ScCu₉In₂ (R3̄m) | r2SCAN | volume of the conventional unit cell (hexagonal axes): 506.9 Å³ | number of formula units Z: 3 | volume per atom: 14.08 Å³
MoZn₇ (Fm3̄m) | r2SCAN | volume of the conventional unit cell (32 atoms): 458.8 Å³ | volume per atom: 14.34 Å³